Simulation summary

Ni$_{2}$Mn$_{3}$O$_{8}$ [C2/m, No. 12] | hybrid DFT (HSE06) | HSE06 maximum zone-center phonon frequency without the non-analytical term correction 737 1/cm | IR intensity of the strongest mode (HSE06) 2719 km/mol per formula unit | total IR intensity per unit volume (HSE06) 89.27 km/mol per Å³ | strongest IR line intensity normalized to the sum of all IR intensities, calculated with HSE06 24 % | position of the strongest IR peak (HSE06) 468 1/cm